First-principles data

At the MACE-MPA-0 (machine-learned potential) level, beta-Sn [I41/amd] shows a unit cell volume (4 atoms) of 113.7 Å³.
According to HSE, Pb5HgSe4Te2 [P-6m2] has a unit cell volume (12 atoms) of 447.8 Å³.
At the rev-vdW-DF2 level, VHoO₄ [I4₁/amd] shows a cell volume V of 317.0 Å³ and a number of atoms in the cell of 24.
According to r²SCAN, DyAsSe [Pnma] has a volume of the conventional unit cell of 266.8 Å³, a number of formula units Z of 4 and a volume per atom of 22.23 Å³.
At the GGA-PBEsol level, Ba₄P₂ClBr [P2/m] shows a unit cell volume of 279.8 Å³ and a number of formula units Z of 1.
At the r2SCAN+rVV10 level, Pd₃Ta₄Te₁₆ [C2/m] shows a unit cell volume of 1253 Å³ and a number of formula units Z of 2.
According to r2SCAN+rVV10, AlIn₂NiIr₂Ti₃ [Amm2] has a unit-cell volume (18 atoms) of 283.5 Å³ and a volume per atom of 15.75 Å³.
At the r²SCAN level, Ca₃CSe [P6₃mc] shows a unit cell volume (30 atoms) of 840.3 Å³.
According to r²SCAN, Pt₃Ac₄ [I-43d] has a cell volume V of 856.2 Å³ and a number of formula units Z of 4.
According to PET-MAD-S 1.6+D3(BJ) (machine-learned potential), GaInSe₂ [P3m1] has a conventional cell volume of 214.0 Å³, a number of formula units Z of 2 and a volume per atom of 26.75 Å³.
According to r²SCAN, HfCd₃Mg₃O₈ [C2/m] has a cell volume V (Z = 2) of 369.7 Å³.
According to GGA-PBEsol, LaNa₃O₃ [Pm-3m] has a unit cell volume of 113.7 Å³ and a number of atoms in the cell of 7.
At the GGA-PBEsol level, GaPd₂La [P6₃/mmc] shows a volume of the conventional unit cell of 159.4 Å³ and a number of atoms in the cell of 8.
According to AM05, vacancy-ordered double perovskite Cs₂TeI₆ has a cell volume of 1664 Å³ and a number of atoms in the cell of 36.
According to r²SCAN, rock-salt ZnO has a unit cell volume of 77.68 Å³ and a number of atoms in the cell of 8.
At the PET-OMAD-S+D3(BJ) (machine-learned potential) level, C₁₀H₁₈Br₂N₄S₂Sn [P-1] shows a conventional cell volume (Z = 1) of 392.7 Å³.
At the WC level, delafossite GaCuO₂ [R-3m] shows a unit-cell volume (hexagonal axes, 12 atoms) of 132.2 Å³ and a volume per atom of 11.02 Å³.
At the OFR2 level, PdBaGeSi₂ [I4mm] shows a unit cell volume of 201.8 Å³ and a number of formula units Z of 2.
At the r²SCAN level, BiSnCs [Cmc2₁] shows a unit cell volume of 528.9 Å³, a number of formula units Z of 4 and a volume per atom of 44.07 Å³.
According to r2SCAN+rVV10, orthorhombic tridymite (SiO₂) [C222₁] has a volume of the conventional unit cell of 342.4 Å³ and a number of formula units Z of 8.
At the GGA-PBEsol level, La₃PAs₂ [Immm] shows a unit cell volume (12 atoms) of 334.8 Å³.
At the GGA-PBEsol level, InN [F-43m] shows a unit-cell volume (8 atoms) of 124.2 Å³.
At the GGA-PBEsol level, PtCo₃Fe₂ [Cmmm] shows a cell volume V of 139.9 Å³, a number of formula units Z of 2 and a volume per atom of 11.66 Å³.
According to r2SCAN+rVV10, IrRu₂O₇ [Pnna] has a unit cell volume of 418.4 Å³, a number of atoms in the cell of 40 and a volume per atom of 10.46 Å³.
According to r²SCAN, AuY₂Mg [P4/mmm] has a unit cell volume of 100.3 Å³, a number of atoms in the cell of 4 and a volume per atom of 25.08 Å³.
According to r2SCAN+rVV10, ZrBr₂ [P-1] has a cell volume (Z = 6) of 495.9 Å³.
According to HSE, Y₁₆GeC₇S₈ [P-1] has a volume of the conventional unit cell of 624.0 Å³ and a number of atoms in the cell of 32.
According to r2SCAN+rVV10, Cd5S2Se2Te [R3m] has a unit cell volume (hexagonal axes) of 844.3 Å³, a number of atoms in the cell of 30 and a volume per atom of 28.14 Å³.
According to GGA-PBEsol, Pd₈Rh [I4/mmm] has a volume of the conventional unit cell of 259.5 Å³, a number of formula units Z of 2 and a volume per atom of 14.42 Å³.
According to PET-MAD-S 1.6 (machine-learned potential), TiO₂ [Pna2₁] has a unit cell volume (12 atoms) of 276.5 Å³.
According to r²SCAN, La5Pb3P [P63/mcm] has a cell volume (18 atoms) of 592.9 Å³.
According to HSE06+D3, AuHS [Aem2] has a unit cell volume (12 atoms) of 222.7 Å³.